Calculations on Ca2Mg2ThGe3O12 (I-42d) with r2SCAN+U, scaled to measurement yield an energy of Mn²⁺'s emission from r2SCAN+U of 1.78 eV.

With r2SCAN+U, scaled to measurement, we obtain for Lu6Mg5Ge5O24 (I-42d) an energy of Mn²⁺'s emission from r2SCAN+U of 2.14 eV.